Task: estimate the rVV10 result for Pb3SnSe2Te2 (R3m).
Answer: cell volume V (hexagonal axes) 781.2 Å³ and number of atoms in the cell 24

Task: estimate the PBE0 result for Cu2LaBaO4 (Pmma).
Answer: cell volume V (Z = 2) 249.4 Å³

Q: What does r2SCAN+rVV10 give for MoLiOCl2F3 (P-1)?
A: The cell volume V (16 atoms) is 241.3 Å³.

Q: What does MS-B86bl give for Al4NiPt3 (P4/mmm)?
A: The cell volume V (Z = 1) is 110.4 Å³.

Task: estimate the MEAM (force field) result for Cu2Pt (I4/mmm) (remark: doubtful: it relaxed to a cell whose proportions differ from the given one's by over 8%).
Answer: cell volume V (6 atoms) 77.95 Å³ and volume per atom 12.99 Å³

Q: What does r2SCAN+rVV10 give for Cs2NaNpCl6 (Fm-3m)?
A: The cell volume V is 1267 Å³, the number of formula units Z is 4 and the volume per atom is 31.67 Å³.

Q: What does PBE give for W5Re12Mn12 (R3m)?
A: The cell volume V (hexagonal axes) is 1208 Å³ and the number of atoms in the cell is 87.

Task: estimate the PBEsol result for ScO (scandium monoxide) (Pmmn).
Answer: cell volume V (Z = 6) 169.8 Å³

Task: estimate the r2SCAN result for BaV2As2 (I4/mmm).
Answer: cell volume V (Z = 2) 222.3 Å³ and volume per atom 22.23 Å³

Q: What does PET-MAD-S 1.6 (machine-learned potential) give for In3Sc2YN6 (P3m1)?
A: The cell volume V is 149.2 Å³ and the number of atoms in the cell is 12.

Q: What does r2SCAN give for Sr3Zn4Sn4 (Immm)?
A: The cell volume V is 582.1 Å³, the number of atoms in the cell is 22 and the volume per atom is 26.46 Å³.

Q: What does PET-OMAD-S (machine-learned potential) give for Ta4Si3Ge (Cmmm)?
A: The cell volume V is 250.7 Å³ and the number of formula units Z is 2.

Q: What does PBE give for L10 AuAg?
A: The cell volume V (2 atoms) is 35.98 Å³ and the volume per atom is 17.99 Å³.

Task: estimate the PET-OMat-S (machine-learned potential) result for InSiCN (P3m1).
Answer: cell volume V 51.49 Å³ and number of atoms in the cell 4

Q: What does PET-OMAD-S (machine-learned potential) give for Pb3SnC2Ge2 (P3m1)?
A: The cell volume V (8 atoms) is 190.5 Å³.

Q: What does r2SCAN+rVV10 give for Cd5TeS4 (I-4m2)?
A: The cell volume V is 535.0 Å³ and the number of formula units Z is 2.